Q: What does r²SCAN give for ordered TiGa1.5Al0.5 (#65)?
A: The ratio of absorption cross-section to particle volume for a small sphere suspended in water at wavelengths of 400 to 700 nm is 12 μm²/μm³ and the ratio of absorption cross-section to particle volume for a small sphere suspended in water at wavelengths of 700 to 1350 nm is 5.3 μm²/μm³.

Task: estimate the r²SCAN result for SrPd2GeSi (I4mm).
Answer: ratio of absorption cross-section to particle volume for a small sphere suspended in water at wavelengths of 400 to 700 nm 30 μm²/μm³ and ratio of absorption cross-section to particle volume for a small sphere suspended in water at wavelengths of 700 to 1350 nm 7.3 μm²/μm³